Simulation summary

Within DFT (r2SCAN), CuMn2Rh [Pmm2, No. 25] is found to have a volume of 13.5 Å³ per atom.
Cu3O19Ta7 (10-10) [P6_3/m, No. 176] was studied in DFT (PBEsol), where its E_surf equals 1.13 J/m^2.
Within HSEsol, Ag15Ge8Mg8Se32Tl [P2, No. 3] is found to have a calculated band gap of 1.27 eV.
CaCe2Se4 [I-42d, No. 122] was studied in r2SCAN+rVV10 shifted to the HSE06 gap, where its static index of refraction (electronic only) equals 2.54, its high-frequency dielectric constant ε∞ equals 6.47, its refractive index n (λ = 589 nm) equals 2.68, its birefringence Δn at long wavelengths equals 0.023, its birefringence at 589 nm equals 0.023 and its E_onset (direct absorption, α = 1/μm) equals 2.63 eV.
LiNaRb2S2 [Ibam, No. 72] was studied in r2SCAN+rVV10, where its E_f equals -1.34 eV atom⁻¹.
Within r2SCAN+rVV10, rhombohedral KTbS2(0001) deposited on rhombohedral BaGeF6(11-20) is found to have a separation work of 0.236 J/m^2, a shortest interfacial contact distance of 2.69 angstrom and a potential step due to the interface dipole of -0.356 eV.
Within DFT (r2SCAN), CoGaHfPd [F-43m, No. 216] is found to have a volume of 15.2 Å³ per atom.
Within DFT (r2SCAN), Ga6LaPd [P4/mmm, No. 123] is found to have a phonon free energy at 50 K of 25 meV atom⁻¹, a phonon free energy at 100 K of 20 meV atom⁻¹, a phonon free energy at 200 K of -3 meV atom⁻¹, a phonon free energy at 298 K of -37 meV atom⁻¹, a phonon free energy at 600 K of -185 meV atom⁻¹ and a phonon free energy at 1000 K of -442 meV atom⁻¹.
Within vdW-DF3-opt2, HLiTe [P2_1/m, No. 11] is found to have a calculated minimum direct energy gap of 1.746 eV.
Within DFT (r2SCAN), As2Ni3Sn2 [R-3m, No. 166] is found to have a nearest-neighbour bond length d(Ni–As) of 2.32 angstrom and a nearest-neighbour bond length d(Ni–Sn) of 2.65 angstrom.
Within DFT (r2SCAN), MgPt2SrZn [I-4m2, No. 119] is found to have a R(450 nm) of 52 %, a R(550 nm) of 53 %, a R(633 nm) of 48 % and a R(650 nm) of 47 %.
ordered Sn0.5Si0.5O2 [I4_1/a, No. 88] was studied in DFT (PBEsol), where its volume equals 9.8 Å³ per atom.
DyO8RbS2 [Pnna, No. 52] was studied in DFT (r2SCAN), where its S quadrupolar coupling constant CQ (absolute value) equals 1.10 MHz and its highest pure quadrupole resonance frequency of sulfur equals 0.562 MHz.
Within r2SCAN+U shifted to the HSE06 gap, NaCa2VF8 [Cmmm] is found to have an E_onset (direct absorption, α = 1/μm) of 6.90 eV, a calculated absorption onset energy minus bandgap of 3.27 eV, an E_onset (direct absorption, α = 10/μm) of 7.80 eV, an absorption coefficient at 589 nm from direct transitions of 0.00 per μm and a η_max of an ideal 0.5 μm thick solar cell (direct transitions only) of 0.0 %.
Within WC, S2Sc [C2/m, No. 12] is found to have an E_f of -1.64 eV atom⁻¹.
CaAu4In5 [C2/m] was studied in DFT (r2SCAN), where its plasma energy ħω_p equals 5.31 eV, its root-mean-square Fermi velocity equals 8.42 ×10⁵ m/s, its λ × ρ0 equals 16.0 ×10⁻¹⁶ Ω m², its ħω_p,min equals 4.84 eV, its highest plasma frequency ωp in any direction equals 5.67 eV and its electrical resistivity times electron mean free path (ρ·λ) for transport along the best axis equals 14.7 ×10⁻¹⁶ Ω m².
Cu2FeZn [P4/mmm, No. 123] was studied in DFT (PBEsol) (remark: doubtful), where its volume equals 11.8 Å³ per atom.
ordered W0.25Mo0.75B [Imm2, No. 44] was studied in DFT (r2SCAN), where its per-atom electron population of the occupied W(5d) states equals 4.9, its centre of gravity of the occupied W 5d states with respect to the Fermi energy equals -4.21 eV, its per-atom electron population of the occupied Mo(4d) states equals 5.2, its centre of gravity of the occupied Mo 4d states with respect to the Fermi energy equals -3.91 eV, its per-atom electron population of the occupied B(2p) states equals 2.5 and its centre of gravity of the occupied B 2p states with respect to the Fermi energy equals -5.67 eV.
Within r2SCAN with spin–orbit coupling, CrCsF3 [I4/mcm, No. 140] is found to have a local orbital moment on Cr for spin quantisation along the a axis of -0.022 μB.
C2MgSi2 [P-6m2, No. 187] was studied in DFT (r2SCAN), where its volume equals 11.4 Å³ per atom.
Sb on Sn's site in Sn(SO3)2 [P21/c] (in the growth that favours it most) was studied in r2SCAN with HSE06 band edges, where its defect formation energy ΔHD,q (q = 0, EF = EV) equals 1.48 eV and its defect formation energy ΔHD,q (q = -1, EF = EV) equals 3.70 eV.
Mn3Ni2 [P4/mmm, No. 123] (at 300 K) was studied in DFT (r2SCAN), where its third-order force as a percentage of the second-order force for classical thermal displacements equals 15, its percent 4-phonon contribution to τ⁻¹ of heat-carrying phonons equals 8 and its coherence contribution to lattice thermal conductivity in percent equals 3.
SmFe4Al8 [P1] was studied in DFT (r2SCAN), where its E_f equals -0.33 eV atom⁻¹.
Within DFT (r2SCAN), MgNa2NpSe4 [P2/m, No. 10] is found to have an E_f of -1.55 eV atom⁻¹.
Within r2SCAN+rVV10 with HSE06 band edges, a tellurium dopant on an antimony site in stibioclaudetite (AsO3Sb) [P2_1/c, No. 14] (in the growth that favours it most) is found to have an energy of defect formation with the Fermi level at the gap centre of 1.28 eV.
Sc3TiGa12 [P4/mmm] was studied in DFT (r2SCAN), where its perceptual lightness L* equals 85, its a* value equals -2, its color parameter b* equals 1 and its C* value in CIELAB color space equals 2.
Within DFT (r2SCAN), Nb2O15Sr4Ti3 [R-3m, No. 166] is found to have an average Bader volume per Sr atom of 15.6 Å^3, an average Bader volume per Ti atom of 6.7 Å^3, an average Bader volume per Nb atom of 8.7 Å^3 and an average Bader volume per O atom of 13.4 Å^3.
Within DFT (r2SCAN), FeSb2Y [P4/nmm, No. 129] is found to have a N(EF) with SOC of 0.35 per eV per atom.
Within HSE06 with r2SCAN's spin-orbit shift, a GeS/GaSe van der Waals heterostructure is found to have a calculated energy gap of GaSe of 2.983 eV and a calculated energy gap of GeS of 2.380 eV.
Within PET-OMAD-S (machine-learned potential), TiPdRhGa [I-4m2] is found to have a lowest optical phonon frequency at Γ (imaginary shown as negative) of 120.4 cm⁻¹.
Rh3RuV4 [Pmc2_1, No. 26] was studied in DFT (r2SCAN), where its partial DOS of V 3d states at EF per eV and V atom equals 0.80, its partial DOS of Ru 4d states at EF per eV and Ru atom equals 0.25 and its partial DOS of Rh 4d states at EF per eV and Rh atom equals 0.24.
Within DFT (PBEsol), NbTa2W5 [Fmm2, No. 42] is found to have a volume of 16.3 Å³ per atom.